Computed values

compound & symmetry & case & functional & result & experimental value \\
\hline
Ta5MoSi2 & P-4m2 & - & PBEsol+DMFT & electronic heat capacity coefficient γ 18.584 mJ/(mol K²) & - \\
Mn₂CoN & P6̄m2 & on the lattice of Mn2IrN & PBEsol+DMFT & electronic heat capacity coefficient γ 43.96 mJ/(mol K²) & - \\
RaRh4O8 & R-3m & - & DFT (r2SCAN) & energy above hull 57 meV/atom; cohesive energy 4.80 eV/atom; states at Fermi level 0.49 per eV per atom; unenhanced Sommerfeld coefficient 15.1 mJ/(mol K²); density 6.20 g/cm³; formation energy with spin-orbit coupling -1.264 eV/atom & - \\
Fe₂Co₅Ni & I4/mmm & - & DFT (r2SCAN) & energy above hull 87 meV/atom; cohesive energy 4.73 eV/atom; states at Fermi level 0.53 per eV per atom; unenhanced Sommerfeld coefficient 9.92 mJ/(mol K²); density 8.77 g/cm³ & - \\
NaCu3F7 & C2/c & - & DFT (r2SCAN) & isochoric heat capacity (50 K) 53 J/(mol K); isochoric heat capacity (100 K) 125 J/(mol K); isochoric heat capacity (200 K) 204 J/(mol K); isochoric heat capacity (298 K) 235 J/(mol K); isochoric heat capacity (600 K) 263 J/(mol K); isochoric heat capacity (1000 K) 271 J/(mol K) & - \\
Ti₆PtIn & Pm3̄ & - & PBEsol+DMFT & electronic heat capacity coefficient γ 28.824 mJ/(mol K²) & - \\
Sr₃Ge₂B₆O₁₆ & P1̄ & - & DFT (r2SCAN) & vibrational entropy (50 K) 27 J/(mol K); vibrational entropy (100 K) 100 J/(mol K); vibrational entropy (200 K) 256 J/(mol K); vibrational entropy (298 K) 397 J/(mol K); vibrational entropy (600 K) 740 J/(mol K); vibrational entropy (1000 K) 1048 J/(mol K) & - \\
ScAu2Zn & P4/mmm & - & DFT (r2SCAN) & energy above hull 77 meV/atom; cohesive energy 3.68 eV/atom; states at Fermi level 0.40 per eV per atom; unenhanced Sommerfeld coefficient 3.76 mJ/(mol K²); density 12 g/cm³; formation energy with spin-orbit coupling -0.610 eV/atom & - \\
Yb2RuH6 & Fm-3m & - & DFT (r2SCAN) & isochoric heat capacity (50 K) 37.8 J/(mol K); isochoric heat capacity (100 K) 62.1 J/(mol K); isochoric heat capacity (200 K) 86.4 J/(mol K); isochoric heat capacity (298 K) 112.5 J/(mol K); isochoric heat capacity (600 K) 166.5 J/(mol K); isochoric heat capacity (1000 K) 197.1 J/(mol K) & - \\
ZrS₂ & R3̄m & - & r2SCAN+rVV10 & isochoric heat capacity (50 K) 13.8 J/(mol K); isochoric heat capacity (100 K) 36.3 J/(mol K); isochoric heat capacity (200 K) 60.0 J/(mol K); isochoric heat capacity (298 K) 67.5 J/(mol K); isochoric heat capacity (600 K) 72.9 J/(mol K); isochoric heat capacity (1000 K) 74.1 J/(mol K) & ZrS2 (P-3m1): heat capacity = 68.8 J/(mol K) (298 K) \\
InPO4 & I41/amd & - & DFT (r2SCAN) & lowest optical phonon at the zone centre (negative if imaginary) 107.7 cm⁻¹; mean linear thermal expansion coefficient at 300 K 5.790 10⁻⁶/K; thermal expansion coefficient across the c axis at 300 K 7.131 10⁻⁶/K; thermal expansion coefficient along the c axis at 300 K 3.108 10⁻⁶/K; mean Grüneisen parameter at 300 K 1.054; heat capacity at constant pressure at 300 K 100.44 J/(mol K) & - \\
CaVRu2 & P4/mmm & - & DFT (r2SCAN) & energy above hull 157 meV/atom; cohesive energy 4.87 eV/atom; states at Fermi level 0.52 per eV per atom; unenhanced Sommerfeld coefficient 4.88 mJ/(mol K²); density 7.50 g/cm³ & - \\